DFT results

1. sodium plutonium titanium selenide (Na$_{2}$PuTiSe$_{4}$) in P2/m, monoclinic: r²SCAN avg. Bader charge (Na) 0.86 e, avg. Bader charge (Pu) 1.72 e, avg. Bader charge (Ti) 1.59 e, avg. Bader charge (Se) -1.26 e
2. Mg2InSn2 in Cmmm: r²SCAN avg. Bader charge (Mg) 1.49 e, avg. Bader charge (In) -0.65 e, avg. Bader charge (Sn) -1.16 e